DFT results

compound; symmetry; functional; result
Zn₂Ru₂SrB; P4/mmm, no. 123; r²SCAN; unit-cell volume (Z = 1) 100.1 Å³
CrSeBr; I41md; GGA-PBE; unit-cell volume (24 atoms) 576.0 Å³
ordered Fe₃Sn₀.₅Si₀.₅; P4/mmm, no. 123; AM05; unit-cell volume (8 atoms) 93.61 Å³
Nb₂PbSrO₆; Fm3̄m, no. 225; r²SCAN; "unit-cell volume 530.6 Å³; number of atoms in the cell 40"
TaTi5Fe2; P-4m2; HSE; "unit-cell volume 118.8 Å³; number of atoms in the cell 8"
Ag3BiTe4; Pmn21; PET-MAD-S 1.6 (machine-learned potential); "unit-cell volume 548.8 Å³; number of atoms in the cell 16"
Tl2NiMnO6; P21/c; r2SCAN+U; unit-cell volume (Z = 2) 219.8 Å³
SnAg₂Se₃; Cmc2₁, no. 36; PET-OMat-S (machine-learned potential); unit-cell volume (Z = 4) 689.4 Å³
In₉Cu₄Ca₁₁; Cmmm, no. 65; r²SCAN; "unit-cell volume 1223 Å³; number of atoms in the cell 48"
B3 AlSb; -; r²SCAN; "unit-cell volume 235.0 Å³; number of formula units Z 4"
In₆ZnY; P4/mmm, no. 123; r²SCAN; "unit-cell volume 193.0 Å³; number of formula units Z 1; volume per atom 24.12 Å³"
AlMnIr₂; P4/mmm, no. 123; r²SCAN; "unit-cell volume (4 atoms) 54.92 Å³; volume per atom 13.73 Å³"
Laves phase Cu₃Mg₂Si; -; PET-MAD-S 1.6 (machine-learned potential); unit-cell volume (12 atoms) 167.7 Å³
CuOF; Pna21; r2SCAN+D3(BJ); "unit-cell volume 517.1 Å³; number of formula units Z 16"
Zn₅CdS₄Te₂; Cm, no. 8; Stillinger-Weber (force field); unit-cell volume (Z = 2) 567.4 Å³
VCu₂CsS₄; Ama2, no. 40; r2SCAN+rVV10; "unit-cell volume (32 atoms) 746.6 Å³; volume per atom 23.33 Å³"
Sr2SI2; C2/m; rVV10; "unit-cell volume 368.5 Å³; number of formula units Z 2; volume per atom 36.85 Å³"
CuScBaTe₃; Cmcm, no. 63; r²SCAN; "unit-cell volume 711.5 Å³; number of atoms in the cell 24; volume per atom 29.65 Å³"
PbSn₂S₂Se; Cmcm, no. 63; GGA-PBEsol; "unit-cell volume (24 atoms) 605.0 Å³; volume per atom 25.21 Å³"
Ni₂FePt; R3m, no. 160; EAM (force field); unit-cell volume (hexagonal axes, 12 atoms) 142.5 Å³
GaInPAs; Pmm2, no. 25; DFT-LDA; "unit-cell volume 93.66 Å³; number of formula units Z 1; volume per atom 23.41 Å³"
NbC; P6̄m2, no. 187; GGA-PBEsol; "unit-cell volume 22.69 Å³; number of formula units Z 1"
BiIn₂Ba; Cmcm, no. 63; r2SCAN+rVV10; unit-cell volume (Z = 4) 541.6 Å³
SnHfO₄; Pmmm, no. 47; GGA-PBEsol; "unit-cell volume (12 atoms) 147.5 Å³; volume per atom 12.29 Å³"